Simulation summary

compound, symmetry, method, calculated energy band gap [eV]
orthorhombic Li₂MnSiSe₄, #31, HSE06, 3.31